UO3 (P-1): theory against experiment

Formation energy
- calculated, r2SCAN+rVV10: -3.171 eV/atom
- measured: -291 kcal/mol, or -3.15 eV/atom (formation enthalpy, ε, 298 K, solution calorimetry)
- measured: -291.8 kcal/mol, or -3.163 eV/atom (formation enthalpy, ε, 298 K, solution calorimetry)

Density
- calculated, r2SCAN+rVV10: 8.51 g/cm³
- measured: 8.73 g/cm³ (ε, triclinic)
- measured: 8.7 g/cm³ (triclinic)